With r2SCAN+rVV10, we obtain for Sc₂AlB₂ [P6₃/mmc, no. 194] a ρ_calc of 3.23 g/cm^3, a decomposition energy ΔE_d (compound minus competing phases) of 109 meV atom⁻¹, an E_coh of 5.59 eV per atom and a density of states at the Fermi level of 0.67 per eV per atom. Calculations on NaCrCl₃ [I4/mcm, no. 140] with r2SCAN+U+rVV10 yield a ρ_calc of 2.25 g/cm^3. Calculations on Pa₂OsAs [R3̄m, no. 166] with DFT (r2SCAN) yield a ρ_calc of 12.78 g/cm^3, an E_coh of 6.69 eV per atom and a density of states at the Fermi level of 1.277 per eV per atom. Calculations on Si₃(NH₃)Cl₁₁N [R3, no. 146] with r2SCAN+D4 yield a ρ_calc of 1.57 g/cm^3. With DFT (r2SCAN), we obtain for MnOs₃ [P6₃/mmc, no. 194] a ρ_calc of 18.71 g/cm^3, an E_coh of 6.93 eV per atom and a density of states at the Fermi level of 0.574 per eV per atom. Calculations on ordered Rb₀.₅Na₀.₅SiH₃ [R3̄, no. 148] with DFT (r2SCAN) yield a ρ_calc of 1.70 g/cm^3, a decomposition energy ΔE_d (compound minus competing phases) of 43 meV atom⁻¹ and an E_coh of 2.63 eV per atom. Calculations on BaNi2Ga2 [I4/mmm] with DFT (r2SCAN) yield a ρ_calc of 6.44 g/cm^3, an E_coh of 3.76 eV per atom and a density of states at the Fermi level of 0.62 per eV per atom. Calculations on RbMnAlF₆ [Imma, no. 74] with r2SCAN+U yield a ρ_calc of 3.55 g/cm^3. With DFT-PBEsol, we obtain for NbTa2C3 [I4/mmm] a ρ_calc of 12.38 g/cm^3, an avg. NN distance r_NN of 2.205 Å, a unit cell dimension a of 3.141 Å, a c of 13.34 Å and a mean distance d_avg of the 6 nearest atoms from the Nb site of 2.229 Å. With DFT-PBE, we obtain for La₃In₄Ge [I4/mcm, no. 140] a ρ_calc of 6.83 g/cm^3, a decomposition energy ΔE_d (compound minus competing phases) of 8 meV atom⁻¹, an E_coh of 3.82 eV per atom and a density of states at the Fermi level of 0.73 per eV per atom. With DFT (r2SCAN), we obtain for ordered SmMg₁.₅Zn₀.₅ [R3̄m, no. 166] a ρ_calc of 4.97 g/cm^3, a decomposition energy ΔE_d (compound minus competing phases) of 44 meV atom⁻¹ and a density of states at the Fermi level of 0.82 per eV per atom. Calculations on Pb₂AsNbO₆ [Pmm2, no. 25] with DFT (r2SCAN) yield a ρ_calc of 7.568 g/cm^3, an avg. NN distance r_NN of 1.989 Å, a unit cell dimension a of 4.048 Å, a length of lattice vector b of 8.168 Å, a c of 4.501 Å and a mean distance d_avg of the 5 nearest atoms from the As site of 2.070 Å.